compound & symmetry & functional & remark & result \\
\hline
V$_2$AlC(0001)/XeIF$_7$(112) & - & r2SCAN+rVV10 with HSE06 band edges & this method failed a lab check: a barrier's change between two metals on one substrate & barrier height Φ$_{Bn}$ 1.85 eV; barrier height Φ$_{Bp}$ 2.85 eV \\
Gd$_2$SiAt$_2$ & P-3m1 & r2SCAN+rVV10 & - & mean Bader charge on gadolinium atoms 1.62 e; mean Bader charge on silicon atoms -1.97 e; mean Bader charge on astatine atoms -0.64 e \\
La2Pt4Sb3As & P-4m2 & DFT-r2SCAN & - & interband part of Im ε(ω) at a photon energy of 0.5 eV 57; interband part of Im ε(ω) at a photon energy of 0.75 eV 45; interband part of Im ε(ω) at a photon energy of 1 eV 30; interband part of Im ε(ω) at a photon energy of 1.25 eV 19; interband part of Im ε(ω) at a photon energy of 1.5 eV 15; interband part of Im ε(ω) at a photon energy of 2 eV 17 \\
Ru3Al2B2 & Cmmm & DFT-r2SCAN & without LO-TO splitting & highest phonon wavenumber at q = 0 (without LO–TO splitting) 799 cm⁻¹ \\